DFT results

PBEsol run on VW2 (space group I4/mmm) finished: cell volume = 88.17 Å³, number of formula units Z = 2